DFT (PBEsol) predicts that V6TaMn in Cmmm has a conventional cell volume of 210.8 Å³, a number of atoms in the cell of 16 and a volume per atom of 13.17 Å³.
DFT (PBEsol) predicts that yttrium orthoniobate in P2/c has a conventional cell volume (Z = 2) of 143.9 Å³.
r2SCAN meta-GGA predicts that Ti4Fe3Hg3 in P4/mmm has a conventional cell volume (Z = 1) of 163.5 Å³.
PET-OMat-S+D3(BJ) (machine-learned potential) predicts that InGaAlP3 in Cm has a conventional cell volume (Z = 4) of 524.8 Å³ and a volume per atom of 21.87 Å³.